Crystal & Space group & Theory & Reflectance at 589 nm [%] & Refractive index at 589 nm & Extinction coefficient at 589 nm & Refractive index at 193 nm & Extinction coefficient at 193 nm \\
\hline
AlAu2GaSe4 & I-4 & DFT (PBEsol) & 33.68 & 3.086 & 1.385 & 2.143 & 1.836 \\